Calculated properties

Within r2SCAN+U, InCo4BaO7 (space group P1) is found to have a net moment of 0.00 μB/formula unit. Co5Mo6Si2 (space group C2/m) was studied in PBEsol, where its total magnetic moment equals 0.00 μB per formula unit.